Simulation summary

Compound; Space group; Theory; Remark; Result
Mo4O24P5; Cc; r²SCAN+U; the magnetic order is undecided; magnetic moment 1.00 μB/formula unit
Al7InMn3PbTe16; P1; HSE06; -; magnetic moment 0.00 μB/formula unit
Zn11I2O18; P-3; r²SCAN; -; net magnetic moment 0.00 μB per formula unit
Cd2ZnTe3; Cc; r²SCAN+rVV10; -; total magnetic moment 0.00 μB per formula unit
HfFe2MnO6; R3; r²SCAN+U; -; magnetic moment 5.0 μB per formula unit
ZnHg3Te4; P-43m; r²SCAN+rVV10; -; magnetic moment 0.00 μB per formula unit
Mn2SiP3; Imm2; r²SCAN; -; net magnetic moment 0.00 μB per formula unit
GaInNd2; P4/mmm; GGA-PBEsol; another spin order may be lower; total magnetic moment 7.38 μB per formula unit
PdGd; Cmcm; PBE0; -; net moment per formula unit 7.37 μB
KB2F7; R-3; r²SCAN; -; magnetic moment 0.00 μB per formula unit
Ag2IrSr8; C2/m; r²SCAN+rVV10; -; total magnetic moment per formula unit 0.63 μB
LuHg5; Cmmm; r²SCAN; -; total magnetic moment 0.00 μB per formula unit
Nb3AlC; Cmcm; r²SCAN; -; magnetic moment per formula unit 0.00 μB
Pb3CaSe4; Cmmm; r²SCAN+rVV10; -; total spin moment 0.00 μB per formula unit
Cu2AgNi2Pd; Cmmm; HSE06; another spin order may be lower; total spin moment 1.90 μB/formula unit
Ta5MnN3; Cm; r²SCAN; -; net moment 0.00 μB/formula unit
defect chalcopyrite zinc indium selenide; -; HSE06; -; total spin moment 0.00 μB per formula unit
NiTi4(PO4)6; R-3; r²SCAN+U; -; net magnetic moment 2.00 μB per formula unit
CoPt(NH3)4(C2O4)2·4H2O; I222; r²SCAN+U+rVV10; -; total spin moment 3.00 μB/formula unit
TiLi2K2S4; I-42m; r²SCAN+rVV10; -; total spin moment per formula unit 0.00 μB
Pd3Co2Fe2; I4mm; LDA; another spin order may be lower; magnetic moment per formula unit 10.15 μB
o'-P2O5; Pnma; r²SCAN+rVV10; -; magnetic moment 0.00 μB/formula unit
barium dimolybdate (BaMo2O7); P21/c; r²SCAN; -; magnetic moment per formula unit 0.00 μB
BiNa2Cs; Pmmn; r²SCAN+rVV10; -; magnetic moment per formula unit 0.00 μB
rock-salt indium phosphide; Fm-3m; r²SCAN; -; magnetic moment per formula unit 0.00 μB
CrVO4-type indium phosphate; -; r²SCAN+rVV10; -; total spin moment per formula unit 0.00 μB
VHf2NbO8; I-4; LAK; another spin order may be lower; total magnetic moment 2.00 μB/formula unit
AgMn4C2As; P-6m2; BEEF-vdW; another spin order may be lower; net magnetic moment per f.u. 8.51 μB
TcLaPO; P4/nmm; GGA-PBEsol; -; magnetic moment 0.00 μB per formula unit
Ti3CrTe6; R-3; PBEsol+SOC; -; magnetic moment 3.58 μB per formula unit
Ga9Ag2Sr3; Immm; r²SCAN; -; net magnetic moment 0.00 μB per formula unit
MgBaTe2O7; Ama2; r²SCAN+rVV10; -; total spin moment 0.00 μB per formula unit